Formula  Space group  Functional  Result
In3GaP2Sb2  Cm, #8  GGA-PBEsol  conventional cell volume 451.4 Å³; number of formula units Z 2
GaSi2Se  P-3m1, #164  GGA-PBE  cell volume V (Z = 2) 196.9 Å³
Sr4SeS3  Pm-3m, #221  GGA-PBEsol  conventional cell volume 220.0 Å³; number of atoms in the cell 8; volume per atom 27.50 Å³
PuOBr  P4/nmm, #129  GGA-PBEsol  unit cell volume (6 atoms) 120.0 Å³
CaMg2N2  P-3m1  r²SCAN  unit cell volume (Z = 1) 65.39 Å³; volume per atom 13.08 Å³
ZrNi4As2  P42/mnm, #136  SevenNet-0 (machine-learned potential)  cell volume 188.6 Å³; number of formula units Z 2; volume per atom 13.47 Å³
Al3AsSb2  P3m1, #156  optB86b-vdW  unit-cell volume 165.4 Å³; number of formula units Z 1
alpha-Ti  P63/mmc, #194  RPBE  volume of the unit cell (2 atoms) 35.59 Å³